{"formula": "VTa₃C₄", "sg": "P2₁/m", "xc": "SevenNet-0 (machine-learned potential)", "unit cell volume (Z = 2) [Å³]": 171.8}
{"formula": "strontium zincate", "sg": "P3₁21", "xc": "MACE-MPA-0+D3(BJ) (machine-learned potential)", "unit cell volume (Z = 3) [Å³]": 185.3}